We ran G0W0@r2SCAN on Ge2AsSe (R-3m) (start: r²SCAN) and found that its lifetime of electrons at 2 eV by G0W0 is 16.7 fs, its inelastic mean free path of electrons at 2 eV by G0W0 is 19.2 nm, its lifetime of holes at 2 eV by G0W0 is 9.4 fs, its inelastic mean free path of holes at 2 eV by G0W0 is 9.2 nm and its inelastic mean free path of electrons at 5 eV by G0W0 is 3.1 nm. We ran G0W0@r2SCAN on Nb5Sr2O9 (P4/mmm) (start: r²SCAN) and found that its lifetime of electrons at 2 eV by G0W0 is 2.5 fs, its inelastic mean free path of electrons at 2 eV by G0W0 is 0.8 nm, its lifetime of holes at 2 eV by G0W0 is 4.6 fs, its inelastic mean free path of holes at 2 eV by G0W0 is 1.4 nm and its inelastic mean free path of electrons at 5 eV by G0W0 is 0.8 nm. We ran G0W0@r2SCAN on SnAuMg4 (Pnma) and found that its lifetime of electrons at 2 eV by G0W0 is 11.0 fs, its inelastic mean free path of electrons at 2 eV by G0W0 is 7.5 nm, its inelastic mean free path of electrons at 5 eV by G0W0 is 1.6 nm, its lifetime of holes at 2 eV by G0W0 is 5.7 fs and its inelastic mean free path of holes at 2 eV by G0W0 is 3.7 nm. We ran G0W0@r2SCAN on V3Hf2Si (P6_3/mmc) (start: r²SCAN) and found that its lifetime of electrons at 2 eV by G0W0 is 5.3 fs, its inelastic mean free path of electrons at 2 eV by G0W0 is 0.7 nm, its lifetime of holes at 2 eV by G0W0 is 2.3 fs, its inelastic mean free path of holes at 2 eV by G0W0 is 0.5 nm and its inelastic mean free path of electrons at 5 eV by G0W0 is 0.2 nm. We ran G0W0@r2SCAN on Ni4Cu3Si (I4/mmm) and found that its lifetime of electrons at 2 eV by G0W0 is 7.1 fs, its inelastic mean free path of electrons at 2 eV by G0W0 is 6.6 nm, its inelastic mean free path of electrons at 5 eV by G0W0 is 1.6 nm, its lifetime of holes at 2 eV by G0W0 is 2.5 fs and its inelastic mean free path of holes at 2 eV by G0W0 is 0.3 nm. We ran G0W0@r2SCAN on ordered Hg0.25Cd0.75 (Pm-3m) and found that its lifetime of electrons at 2 eV by G0W0 is 13.6 fs, its inelastic mean free path of electrons at 2 eV by G0W0 is 22.6 nm, its inelastic mean free path of electrons at 5 eV by G0W0 is 4.7 nm, its lifetime of holes at 2 eV by G0W0 is 9.9 fs and its inelastic mean free path of holes at 2 eV by G0W0 is 13.4 nm.